Simulation summary

[r2SCAN meta-GGA] Sn2 Ta5 V1 (P-4m2, no. 115): distance to the convex hull = 28 meV/atom, cohesive energy = 6.45 eV/atom, D(EF) = 0.89 per eV per atom, Sommerfeld parameter γ from the bare DOS at EF = 16.80 mJ/(mol K²), ρ = 13.66 g/cm3, formation energy E_f calculated with spin–orbit coupling (SOC) = -0.080 eV/atom
[PBEsol+DMFT] Ru2 Si4 Ti3 V1 (Amm2, no. 38), +3% [010] uniaxial strain: γ = 29.98 mJ/(mol K²)
[r2SCAN meta-GGA] P3 Sc8 Se1 Te3 (R-3m, no. 166): distance to the convex hull = 78 meV/atom, cohesive energy = 4.91 eV/atom, D(EF) = 0.46 per eV per atom, Sommerfeld parameter γ from the bare DOS at EF = 16.4 mJ/(mol K²), ρ = 4.47 g/cm3, formation energy E_f calculated with spin–orbit coupling (SOC) = -1.461 eV/atom
[PBEsol+DMFT] ordered W0.8Mo0.2 (I4/m, no. 87), (100) slab, 3.5 Å thick layer: γ = 2.024 mJ/(mol K²)
[r2SCAN meta-GGA] ZrCuGe2 (P4/nmm): distance to the convex hull = 0.0 meV/atom, cohesive energy = 4.84 eV/atom, D(EF) = 0.40 per eV per atom, Sommerfeld parameter γ from the bare DOS at EF = 3.80 mJ/(mol K²), ρ = 7.55 g/cm3
[PBEsol+DMFT] NiB4 (R-3m), -1.6% biaxial strain in the (0001) plane: γ = 1.800 mJ/(mol K²)
[r2SCAN meta-GGA] Co4 Ni15 Pd1 (P4/mmm, no. 123): distance to the convex hull = 29 meV/atom, cohesive energy = 4.62 eV/atom, D(EF) = 1.04 per eV per atom, Sommerfeld parameter γ from the bare DOS at EF = 49.0 mJ/(mol K²), ρ = 9.35 g/cm3
[r2SCAN meta-GGA] Ni1 Pd2 Rh1 (P4/mmm, no. 123): distance to the convex hull = 77 meV/atom, cohesive energy = 4.51 eV/atom, D(EF) = 1.08 per eV per atom, Sommerfeld parameter γ from the bare DOS at EF = 10.20 mJ/(mol K²), ρ = 11.33 g/cm3